Crystal	Space group	System	Method	Remark	Result
Sc6Ge2PTe3	C2/m	(010) surface, 11.8 Å film	r2SCAN meta-GGA	-	electronic DOS in a window of about ±0.2 eV centered on the Fermi energy 0.381 states/eV per atom
rhombohedral CrRh	R-3m, #166	-	WC	not the ground state; doubtful	electronic DOS in a window of about ±0.2 eV centered on the Fermi energy 1.213 states/eV per atom; Fermi velocity averaged over the Fermi surface 4.068 10⁵ m/s
cubic Hf2AgGa	Fm-3m, #225	-	DFT-LDA	-	electronic DOS in a window of about ±0.2 eV centered on the Fermi energy 0.430 states/eV per atom; Fermi velocity averaged over the Fermi surface 2.450 10⁵ m/s
rhombohedral Pd5Ge	R32, #155	-	r2SCAN meta-GGA	-	electronic DOS in a window of about ±0.2 eV centered on the Fermi energy 0.689 states/eV per atom
trigonal MgIn2S3	P-3m1, #164	-	PBEsol+U	-	electronic DOS in a window of about ±0.2 eV centered on the Fermi energy 0.373 states/eV per atom
(110)-oriented orthorhombic ZrNiB4 surface	Cmmm, #65	11.2 Å thick layer	r2SCAN meta-GGA	-	electronic DOS in a window of about ±0.2 eV centered on the Fermi energy 0.305 states/eV per atom
rhombohedral Ti4Mo3	R-3m, #166	-	r²SCAN+SOC	-	electronic DOS in a window of about ±0.2 eV centered on the Fermi energy 1.485 states/eV per atom
monoclinic CdSnZn2Te4	C2/m, #12	-	DFT-LDA	-	electronic DOS in a window of about ±0.2 eV centered on the Fermi energy 0.182 states/eV per atom
HfZr3C2N2	Pmmm	-	optB86b-vdW	-	electronic DOS in a window of about ±0.2 eV centered on the Fermi energy 0.247 states/eV per atom
tetragonal Mn2Mo	I4/mmm, #139	-	r2SCAN meta-GGA	doubtful	electronic DOS in a window of about ±0.2 eV centered on the Fermi energy 0.910 states/eV per atom; Fermi velocity averaged over the Fermi surface 2.748 10⁵ m/s; near-EF spin polarization -40.32 %; maximum site-projected spin moment 3.300 Bohr magnetons
(110)-oriented orthorhombic V2MoSi surface	Ama2, #40	5.8 Å thick layer	HSE06 hybrid DFT	-	electronic DOS in a window of about ±0.2 eV centered on the Fermi energy 0.672 states/eV per atom
hexagonal YCuPb	P6_3/mmc, #194	-	r2SCAN meta-GGA	-	electronic DOS in a window of about ±0.2 eV centered on the Fermi energy 0.290 states/eV per atom; modulus of rigidity (Hill average) 44.62 GPa; E_Hill 111.7 GPa; elastic constant C11 158.1 GPa; elastic constant C12 63.08 GPa; elastic constant C13 47.19 GPa
tetragonal Mo4VRu	P4/mmm, #123	-	r2SCAN meta-GGA	-	electronic DOS in a window of about ±0.2 eV centered on the Fermi energy 0.864 states/eV per atom; free-carrier plasma energy averaged over all directions 4.425 eV; basal-plane Drude plasma energy ħω_p 4.793 eV; Drude ħω_p (c-axis component) 3.575 eV; (ρλ)_avg over directions 10.17 10⁻¹⁶ Ω m²; resistivity–mean free path product in the basal plane 8.656 10⁻¹⁶ Ω m²
tetragonal LaZnSn2Si	I4mm, #107	in the unit cell of LaZnAl2Si	HSE06 hybrid DFT	-	electronic DOS in a window of about ±0.2 eV centered on the Fermi energy 0.342 states/eV per atom
PtNi2CuGa4	P4mm	-	r2SCAN meta-GGA	-	electronic DOS in a window of about ±0.2 eV centered on the Fermi energy 0.335 states/eV per atom
orthorhombic platinum digermanide (PtGe2)	Pnnm, #58	-	DFT-LDA	-	electronic DOS in a window of about ±0.2 eV centered on the Fermi energy 0.356 states/eV per atom
trigonal Zr4In2BC	P-3m1, #164	-	DFT (PBEsol)	-	electronic DOS in a window of about ±0.2 eV centered on the Fermi energy 0.489 states/eV per atom; modulus of rigidity (Hill average) 72.43 GPa; E_Hill 179.6 GPa; elastic constant C11 227.5 GPa; elastic constant C12 69.70 GPa; elastic constant C13 58.65 GPa
SnIn2GeP4	Fmm2	+3% biaxial strain in the (001) plane, other dimensions held	HSE06 hybrid DFT	-	electronic DOS in a window of about ±0.2 eV centered on the Fermi energy 0.069 states/eV per atom
cubic ErMnNi4	F-43m, #216	-	HSE06 hybrid DFT	-	electronic DOS in a window of about ±0.2 eV centered on the Fermi energy 0.346 states/eV per atom; near-EF spin polarization -39.52 %; maximum site-projected spin moment 4.296 Bohr magnetons
CoIrNi2Si4	Pmm2	-	OFR2	-	electronic DOS in a window of about ±0.2 eV centered on the Fermi energy 0.287 states/eV per atom; near-EF spin polarization -19.87 %; maximum site-projected spin moment 0.353 Bohr magnetons
monoclinic Cu2HgPbSe2Te2	C2, #5	uniaxial strain ∥ [001]: -3%, transverse dimensions constant	r2SCAN meta-GGA	-	electronic DOS in a window of about ±0.2 eV centered on the Fermi energy 0.222 states/eV per atom; E_strained − E_unstrained 5.504 meV/atom; stress along the uniaxial loading direction (positive for tension) -2.011 GPa
trigonal Y3As2Bi	P-3m1, #164	(0001)-plane biaxial strain: +0.8%	DFT-LDA	-	electronic DOS in a window of about ±0.2 eV centered on the Fermi energy 0.196 states/eV per atom
rhombohedral AlZn3	R-3m, #166	+3% biaxial (0001) strain at constant perpendicular cell length	r²SCAN-L	-	electronic DOS in a window of about ±0.2 eV centered on the Fermi energy 0.297 states/eV per atom; Fermi velocity averaged over the Fermi surface 13.65 10⁵ m/s; mean biaxial stress (tension positive) 4.767 GPa
(110)-oriented tetragonal RuPt3 surface	P4/mmm, #123	7.7 Å thick layer	HSE06 hybrid DFT	doubtful	electronic DOS in a window of about ±0.2 eV centered on the Fermi energy 0.957 states/eV per atom